Calculations on orthorhombic SrCaZnSbAs (Cmc2_1, #36) with r²SCAN+rVV10 yield a formation energy of -1.03 eV/atom.

Calculations on tetragonal Pd6BiSe2 (I4mm, #107) with r2SCAN meta-GGA yield a formation energy of -0.23 eV/atom.

With LAK, we obtain for SnSiO4 (P2/c) (remark: doubtful: it includes the strain energy of another functional's geometry) a formation energy of -2.36 eV/atom.

Calculations on tetragonal Ta4WRu (P4/mmm, #123) with HSE06 hybrid DFT (remark: doubtful: it includes the strain energy of another functional's geometry) yield a formation energy of -0.32 eV/atom.

Calculations on tetragonal LiFeAs (lithium iron arsenide) (P4/nmm, #129) with r2SCAN meta-GGA yield a formation energy of -0.49 eV/atom.

Calculations on BaMg2P2 (Pnma) with HSEsol yield a formation energy of -1.04 eV/atom.

Calculations on Au3GeSb (P-1) with HSE06 hybrid DFT (remark: doubtful: it includes the strain energy of another functional's geometry) yield a formation energy of 0.07 eV/atom.

With DFT-LDA, we obtain for monoclinic NiAu31Tl15PbSb2As2P28 (Pm, #6) a formation energy of -0.12 eV/atom.

Calculations on cubic Be32Se31S (P-43m, #215) with r2SCAN meta-GGA yield a formation energy of -0.95 eV/atom.

Calculations on rhombohedral Rb3Tl3PuBr8 (R-3m, #166) with r²SCAN+U yield a formation energy of -1.56 eV/atom.

Calculations on HfSSe (P63mc) with SevenNet-l3i5 (machine-learned potential) (remark: doubtful: it includes the strain energy of another functional's geometry) yield a formation energy of -1.31 eV/atom.

Calculations on cubic NaTl2AlF6 (Fm-3m, #225) with BLYP yield a formation energy of -2.95 eV/atom.